Simulation summary

Formula, Space group, Functional, Result, lab value
ordered Ba₀.₅Ca₁.₅Mg, "P4/mmm, tetragonal", r2SCAN, energy above hull (E_hull) 33 meV per atom; E_coh 1.98 eV/atom; electronic DOS g(E_F) 0.88 per eV per atom; bare Sommerfeld coefficient 6.21 mJ/(mol K²); density ρ 2.19 g/cm^3, -
MnPd₇Te₂, "I4/mmm, tetragonal", r2SCAN, energy above hull (E_hull) 43 meV per atom; E_coh 3.97 eV/atom; electronic DOS g(E_F) 0.53 per eV per atom; bare Sommerfeld coefficient 12.6 mJ/(mol K²); density ρ 9.85 g/cm^3; formation energy per atom including spin-orbit coupling -0.314 eV/atom, -
LaRhZnGe₂, "I4̄m2, tetragonal", r2SCAN, energy above hull (E_hull) 38 meV per atom; E_coh 4.45 eV/atom; electronic DOS g(E_F) 0.46 per eV per atom; bare Sommerfeld coefficient 5.40 mJ/(mol K²); density ρ 7.93 g/cm^3, -
Er₃Rh₄Ge₁₃, "Pm3̄n, cubic", r2SCAN, energy above hull (E_hull) 73 meV per atom; electronic DOS g(E_F) 0.27 per eV per atom; bare Sommerfeld coefficient 12.8 mJ/(mol K²); density ρ 8.68 g/cm^3, -
NiRhPtGa, "I4̄m2, tetragonal", r2SCAN, energy above hull (E_hull) 14 meV per atom; E_coh 5.09 eV/atom; electronic DOS g(E_F) 0.61 per eV per atom; bare Sommerfeld coefficient 5.76 mJ/(mol K²); density ρ 13.22 g/cm^3; formation energy per atom including spin-orbit coupling -0.423 eV/atom, -
L21 Ni₂FeAl, -, r2SCAN, energy above hull (E_hull) 48 meV per atom; E_coh 4.74 eV/atom; electronic DOS g(E_F) 0.96 per eV per atom; bare Sommerfeld coefficient 9.08 mJ/(mol K²); density ρ 7.17 g/cm^3, -
CuZn2, C2/m, r2SCAN, energy above hull (E_hull) 28 meV per atom; E_coh 2.37 eV/atom; electronic DOS g(E_F) 0.24 per eV per atom; bare Sommerfeld coefficient 1.68 mJ/(mol K²); density ρ 8.32 g/cm^3, "CuZn2 (danbaite, cubic): density 7.36 g/cm³ (calculated from cell, X-ray)"
Y₄RhTeSe₂, "P2/m, monoclinic", r2SCAN+rVV10, energy above hull (E_hull) 83 meV per atom; E_coh 5.46 eV/atom; electronic DOS g(E_F) 0.65 per eV per atom; bare Sommerfeld coefficient 12.24 mJ/(mol K²); density ρ 6.10 g/cm^3; formation energy per atom including spin-orbit coupling -1.572 eV/atom, -
Co₂Rh₃Pd, "Cmcm, orthorhombic", r2SCAN, energy above hull (E_hull) 73 meV per atom; E_coh 4.93 eV/atom; electronic DOS g(E_F) 0.90 per eV per atom; bare Sommerfeld coefficient 12.66 mJ/(mol K²); density ρ 11.08 g/cm^3, -
FeRh4Pt, P4/mmm, r2SCAN, energy above hull (E_hull) 92 meV per atom; E_coh 5.40 eV/atom; electronic DOS g(E_F) 1.06 per eV per atom; bare Sommerfeld coefficient 15.00 mJ/(mol K²); density ρ 13.31 g/cm^3; formation energy per atom including spin-orbit coupling -0.048 eV/atom, -
CaSn₃O(PO₄)₃, "P2₁/m, monoclinic", r2SCAN, energy above hull (E_hull) 132 meV per atom; E_coh 5.14 eV/atom; electronic DOS g(E_F) 0.05 per eV per atom; bare Sommerfeld coefficient 2.4 mJ/(mol K²); density ρ 4.13 g/cm^3; formation energy per atom including spin-orbit coupling -2.185 eV/atom, -
Yb₄As₂O, "I4/mmm, tetragonal", r2SCAN, energy above hull (E_hull) 22 meV per atom; E_coh 4.28 eV/atom; electronic DOS g(E_F) 0.14 per eV per atom; bare Sommerfeld coefficient 2.31 mJ/(mol K²); density ρ 9.28 g/cm^3; formation energy per atom including spin-orbit coupling -1.870 eV/atom, -
Ca₂InSi₂, "P4/mbm, tetragonal", r2SCAN, energy above hull (E_hull) 58 meV per atom; E_coh 3.67 eV/atom; electronic DOS g(E_F) 0.32 per eV per atom; bare Sommerfeld coefficient 3.80 mJ/(mol K²); density ρ 3.61 g/cm^3, -
Fe₂Ni, "C2/m, monoclinic", r2SCAN, energy above hull (E_hull) 47 meV per atom; E_coh 4.69 eV/atom; electronic DOS g(E_F) 0.81 per eV per atom; bare Sommerfeld coefficient 5.70 mJ/(mol K²); density ρ 8.21 g/cm^3, -
Hf2MnCo3, P63/mmc, r2SCAN, energy above hull (E_hull) 99 meV per atom; E_coh 5.29 eV/atom; electronic DOS g(E_F) 0.81 per eV per atom; bare Sommerfeld coefficient 11.46 mJ/(mol K²); density ρ 11.61 g/cm^3; formation energy per atom including spin-orbit coupling -0.269 eV/atom, -
La₆ZnGe₂, "Immm, orthorhombic", r2SCAN, energy above hull (E_hull) 67 meV per atom; E_coh 4.17 eV/atom; electronic DOS g(E_F) 0.84 per eV per atom; bare Sommerfeld coefficient 17.82 mJ/(mol K²); density ρ 6.19 g/cm^3, -